RPBE gives SnSi3O8 in C2 a unit cell volume of 374.0 Å³, a number of formula units Z of 2 and a volume per atom of 15.58 Å³.